{"compound": "AuLaSn", "space_group": "P6_3mc, #186", "method": "r2SCAN meta-GGA", "conventional cell volume (6 atoms) [Å³]": 158.3}
{"compound": "AgInSSe", "space_group": "R3m", "method": "DFT (PBEsol)", "conventional cell volume (hexagonal axes) [Å³]": 244.2, "number of atoms in the cell": 12}
{"compound": "Mg4ZrAg", "space_group": "P4/mmm", "method": "AM05+SOC", "conventional cell volume [Å³]": 122.7, "number of formula units Z": 1, "volume per atom [Å³]": 20.45}
{"compound": "BaLi2Pt2", "space_group": "I4/mmm, #139", "method": "r2SCAN meta-GGA", "conventional cell volume [Å³]": 208.0, "number of formula units Z": 2, "volume per atom [Å³]": 20.80}
{"compound": "InTi", "space_group": "Pmma, #51", "method": "DFT (PBEsol)", "conventional cell volume [Å³]": 74.47, "number of formula units Z": 2}
{"compound": "CSiW2", "space_group": "Pmc2_1, #26", "method": "r2SCAN meta-GGA", "conventional cell volume [Å³]": 100.7, "number of formula units Z": 2, "volume per atom [Å³]": 12.58}
{"compound": "Ta2TiW3", "space_group": "P4/mmm, #123", "method": "r2SCAN+SOC", "conventional cell volume [Å³]": 99.14, "number of formula units Z": 1}
{"compound": "F6Fe2K", "space_group": "Imma, #74", "method": "r2SCAN+U", "conventional cell volume (36 atoms) [Å³]": 556.2}